Computed values

TiAlO3 (Pnma)
functional: vdW-DF2
electronic density of states near the Fermi level (within about 0.4 eV): 0.396 states/eV per atom
near-E_F spin polarization: 94.11 %
largest single-site spin moment (m_max): 0.908 Bohr magnetons

In2AsSb (P4/nmm), S substituting for As, 1 in 8
functional: HSE06
electronic density of states near the Fermi level (within about 0.4 eV): 0.301 states/eV per atom